| Formula | Space group | Functional | Unit cell volume (Z = 4) [Å³] |
|---|---|---|---|
| GdCrO4 | I41/amd | PBEsol | 321.0 |